{"formula": "ScTa gate on a-Al₂O₃", "xc": "r2SCAN meta-GGA", "remark": "a learned potential made the glass; this method failed a lab check: effective work function on HfO₂", "effective work function of the metal on the dielectric [eV]": 3.566}
{"formula": "Ba₃Mg₂Au₄Zn₂", "sg": "P3̄m1", "xc": "r2SCAN meta-GGA", "remark": "metallic, and in good metals electrons carry most of the heat", "ratio of bulk modulus to shear modulus": 4.97, "longitudinal wave speed cL [km/s]": 2.70, "shear-wave speed cs [km/s]": 1.07, "Debye-averaged speed of sound [km/s]": 1.22, "Debye temperature θD [K]": 119, "lower limit of lattice thermal conductivity [W m-1 K-1]": 0.29}
{"formula": "C₁₆H₃₂Cl₂Ga₂N₂O₂", "sg": "P1̄", "xc": "r2SCAN+rVV10", "electric field gradient Vzz at N [×10²¹ V/m²]": -5.37, "quadrupole asymmetry parameter for nitrogen": 0.61, "magnitude of CQ(N) [MHz]": 2.65, "highest ν_NQR(N) [MHz]": 2.39, "electric field gradient Vzz at Ga [×10²¹ V/m²]": -23.6, "quadrupole asymmetry parameter for gallium": 0.46}
{"formula": "Ba₃Gd₂O₇ (110)", "sg": "I4/mmm", "xc": "r2SCAN meta-GGA", "vacuum work function [eV]": 4.20}
{"formula": "copper(II) tantalate (CuTa₂O₆)", "sg": "Imm2", "xc": "r2SCAN+U", "electric field gradient Vzz at Cu [×10²¹ V/m²]": -21.5, "quadrupole asymmetry parameter for copper": 0.01, "magnitude of CQ(Cu) [MHz]": 114, "highest ν_NQR(Cu) [MHz]": 57.1, "electric field gradient Vzz at Ta [×10²¹ V/m²]": 16.8, "quadrupole asymmetry parameter for tantalum": 0.23}
{"formula": "Li₂TiVO₄", "sg": "P2/m", "xc": "HSE06 hybrid DFT", "computed energy gap [eV]": 0.90}
{"formula": "zirconium(101̄0)/1L tungsten disulfide contact", "xc": "r2SCAN+rVV10", "work of adhesion W_adh for rigid separation [J/m^2]": 1.83, "interlayer distance [Å]": 2.09, "WF of the contact [eV]": 3.98, "vacuum level (VL) shift due to the added sheet [eV]": 0.517}
{"formula": "BTeF", "sg": "R3m", "xc": "PET-MAD-S 1.6+D3(BJ) (machine-learned potential)", "frequency of the lowest Γ-point optical mode (negative values denote imaginary frequencies) [cm-1]": 192.9, "average lattice thermal conductivity at 300 K [W m-1 K-1]": 13.26, "κL perpendicular to c at 300 K [W m-1 K-1]": 18.62, "lattice contribution to the c-axis thermal conductivity at 300 K [W m-1 K-1]": 2.520, "Tr(κL)/3 at 300 K with zero isotopic mass variance [W m-1 K-1]": 13.75}
{"formula": "CaCdSn", "sg": "P6₃mc", "xc": "HSE06 hybrid DFT", "frequency of the lowest Γ-point optical mode (negative values denote imaginary frequencies) [cm-1]": 71.78}
{"formula": "Y₆In₂GaP₃", "sg": "C2/m", "case": "+0.5% biaxial strain in the (010) plane", "xc": "r2SCAN meta-GGA", "unit-cell parameter a [Å]": 6.827, "lattice constant b [Å]": 11.72, "lattice parameter c [Å]": 8.081, "mass density [g cm⁻³]": 4.954, "mean nearest-neighbour (NN) spacing [Å]": 2.878, "minimum distance from Y to its nearest neighbors [Å]": 2.769}
{"formula": "BaSrGaGeN", "sg": "P2₁/m", "xc": "HSE06 + spin-orbit coupling", "intrinsic Seebeck coefficient at 300 K with DOS scattering [uV/K]": 352, "intrinsic Seebeck coefficient at 600 K with DOS scattering [uV/K]": 191, "intrinsic Seebeck coefficient at 900 K with DOS scattering [uV/K]": 151}
{"formula": "CaIn₂TiO₆", "sg": "R3", "case": "at 6 GPa", "xc": "MACE-MPA-0+D3(BJ) (machine-learned potential)", "atomic volume [Å³ per atom]": 12.2}